Computed values

Task: estimate the DFT (r2SCAN) result for BaCrNiAs<sub>2</sub> (#119).
Answer: elastic shear modulus 40.1 GPa, E-modulus 99.9 GPa, Poisson coefficient 0.24, ρ 6.26 g/cm^3, incompressibility K 65.0 GPa and universal anisotropy 0.21